DFT results

1. SnMg₂GeSe₆ (space group R3): hybrid DFT (HSE06) cell volume (hexagonal axes) 701.4 Å³, number of formula units Z 3